monoclinic Y$_8$Ni$_2$Ru (C2/m)
functional: r²SCAN
energy above hull (E$_{hull}$): 59 meV atom⁻¹
energy of cohesion: 4.61 eV atom⁻¹
DOS at E$_F$: 0.93 per eV per atom
Sommerfeld constant without mass enhancement: 24.0 mJ/(mol K²)
calculated density: 5.61 g/cm^3

rhombohedral PtNi$_2$Si$_4$ (R-3m)
functional: PBEsol+DMFT
electronic specific-heat coefficient γ: 4.508 mJ/(mol K²)

tetragonal SrZn$_2$WN$_4$ (I-42m)
functional: r²SCAN
constant-volume heat capacity at 50 K: 33.6 J/(mol K)
constant-volume heat capacity at 100 K: 79.2 J/(mol K)
constant-volume heat capacity at 200 K: 129.6 J/(mol K)
constant-volume heat capacity at 298 K: 156.0 J/(mol K)
constant-volume heat capacity at 600 K: 184.8 J/(mol K)
constant-volume heat capacity at 1000 K: 193.6 J/(mol K)

monoclinic Na$_8$As$_2$Se (C2/m)
functional: r2SCAN+rVV10
constant-volume heat capacity at 50 K: 102 J/(mol K)
constant-volume heat capacity at 100 K: 197 J/(mol K)
constant-volume heat capacity at 200 K: 251 J/(mol K)
constant-volume heat capacity at 298 K: 263 J/(mol K)
constant-volume heat capacity at 600 K: 272 J/(mol K)
constant-volume heat capacity at 1000 K: 273 J/(mol K)

tetragonal NiMnTeO$_6$ (P4$_2$nm)
functional: r2SCAN+U
constant-volume heat capacity at 50 K: 11.7 J/(mol K)
constant-volume heat capacity at 100 K: 50.4 J/(mol K)
constant-volume heat capacity at 200 K: 119.7 J/(mol K)
constant-volume heat capacity at 298 K: 161.1 J/(mol K)
constant-volume heat capacity at 600 K: 204.3 J/(mol K)
constant-volume heat capacity at 1000 K: 216.9 J/(mol K)

cubic RhIrGa$_2$ (Fm-3m)
functional: r²SCAN
energy above hull (E$_{hull}$): 0.0 meV atom⁻¹
energy of cohesion: 5.15 eV atom⁻¹
DOS at E$_F$: 0.39 per eV per atom
Sommerfeld constant without mass enhancement: 3.72 mJ/(mol K²)
calculated density: 13.16 g/cm^3
formation energy with SOC: -0.571 eV atom⁻¹

triclinic TiPd$_3$Au (P-1)
functional: r²SCAN
energy above hull (E$_{hull}$): 62 meV atom⁻¹
energy of cohesion: 4.56 eV atom⁻¹
DOS at E$_F$: 0.44 per eV per atom
Sommerfeld constant without mass enhancement: 5.15 mJ/(mol K²)
calculated density: 12.16 g/cm^3
formation energy with SOC: -0.484 eV atom⁻¹

tetragonal FeCo$_3$Ga$_4$ (P4/mmm)
functional: r²SCAN
energy above hull (E$_{hull}$): 81 meV atom⁻¹
energy of cohesion: 3.91 eV atom⁻¹
DOS at E$_F$: 0.21 per eV per atom
Sommerfeld constant without mass enhancement: 3.92 mJ/(mol K²)
calculated density: 8.88 g/cm^3

hexagonal TaFeGe (P-62m)
functional: r²SCAN
energy above hull (E$_{hull}$): 0.0 meV atom⁻¹
energy of cohesion: 5.77 eV atom⁻¹
DOS at E$_F$: 0.46 per eV per atom
Sommerfeld constant without mass enhancement: 3.27 mJ/(mol K²)
calculated density: 11.89 g/cm^3
formation energy with SOC: -0.271 eV atom⁻¹

MnAl2 (P4/mmm)
functional: PBEsol+DMFT
electronic specific-heat coefficient γ: 21.744 mJ/(mol K²)

orthorhombic NiVTe$_5$ (Cmcm)
functional: r2SCAN+rVV10
energy above hull (E$_{hull}$): 77 meV atom⁻¹
energy of cohesion: 3.46 eV atom⁻¹
DOS at E$_F$: 0.32 per eV per atom
Sommerfeld constant without mass enhancement: 5.32 mJ/(mol K²)
calculated density: 7.01 g/cm^3
formation energy with SOC: -0.259 eV atom⁻¹

orthorhombic La$_2$Ni$_5$Ga$_4$ (Fmmm)
functional: r²SCAN
energy above hull (E$_{hull}$): 39 meV atom⁻¹
energy of cohesion: 4.36 eV atom⁻¹
DOS at E$_F$: 0.64 per eV per atom
Sommerfeld constant without mass enhancement: 16.5 mJ/(mol K²)
calculated density: 7.64 g/cm^3

BaMnRhO6 (P312)
functional: r²SCAN
constant-volume heat capacity at 50 K: 32.4 J/(mol K)
constant-volume heat capacity at 100 K: 71.1 J/(mol K)
constant-volume heat capacity at 200 K: 134.1 J/(mol K)
constant-volume heat capacity at 298 K: 171.0 J/(mol K)
constant-volume heat capacity at 600 K: 207.9 J/(mol K)
constant-volume heat capacity at 1000 K: 218.7 J/(mol K)

GdV6Sn6 (P6/mmm)
functional: r²SCAN
constant-volume heat capacity at 50 K: 91 J/(mol K)
constant-volume heat capacity at 100 K: 208 J/(mol K)
constant-volume heat capacity at 200 K: 286 J/(mol K)
constant-volume heat capacity at 298 K: 306 J/(mol K)
constant-volume heat capacity at 600 K: 320 J/(mol K)
constant-volume heat capacity at 1000 K: 322 J/(mol K)

Zr4TiZn (P4/mmm)
functional: r²SCAN
energy above hull (E$_{hull}$): 44 meV atom⁻¹
energy of cohesion: 4.88 eV atom⁻¹
DOS at E$_F$: 1.01 per eV per atom
Sommerfeld constant without mass enhancement: 14.34 mJ/(mol K²)
calculated density: 6.32 g/cm^3

Rh3Sn (P63/mmc), on the lattice of Ni3Sn
functional: PBEsol+DMFT
electronic specific-heat coefficient γ: 8.628 mJ/(mol K²)